Calculated properties

potassium zinc arsenide (KZn4As3) in P4/mmm by PBEsol => unit cell volume (8 atoms) 170.0 Å³, volume per atom 21.25 Å³
zinc tantalum oxide (ZnTa2O6) in P42/mnm by HSE06 => unit cell volume (Z = 2) 206.8 Å³
Mg3OSe2 in Immm by HSE06 => unit cell volume 198.5 Å³, number of formula units Z 2
SrPbMnO4 in P4/mbm by r²SCAN+rVV10 => unit cell volume (Z = 4) 360.6 Å³
hafnium titanium oxide (HfTi3O8) in P2/m by GFN1-xTB (tight binding) => unit cell volume (12 atoms) 117.2 Å³
In5AlN4As2 in P3m1 by r2SCAN => unit cell volume (12 atoms) 219.9 Å³
TaAsS in P21/c by HSE06 => unit cell volume 221.8 Å³, number of formula units Z 4
LuSF in P4/nmm by r2SCAN => unit cell volume (6 atoms) 92.46 Å³
Cd4SSe2Te in P4mm by optB88-vdW => unit cell volume (8 atoms) 200.9 Å³, volume per atom 25.11 Å³
HfTa2V6 intermetallic in I41/amd by PBE => unit cell volume (Z = 4) 557.3 Å³
Fe5Co6Pt intermetallic in Pmmm by PET-OMat-S (machine-learned potential) => unit cell volume 141.5 Å³, number of atoms in the cell 12
lithium manganese arsenide (Li7Mn5As6) in C222 by r2SCAN => unit cell volume 654.1 Å³, number of atoms in the cell 36